DFT results

| Crystal | Space group | Theory | Elastic tensor component C11 [GPa] | Elastic tensor component C12 [GPa] | Elastic tensor component C13 [GPa] | Elastic tensor component C33 [GPa] | Elastic tensor component C44 [GPa] | Elastic tensor component C15 [GPa] |
|---|---|---|---|---|---|---|---|---|
| InHfNbO6 | P-31c | r2SCAN meta-GGA | 347 | 161 | 114 | 199 | 76.6 | -3.7 |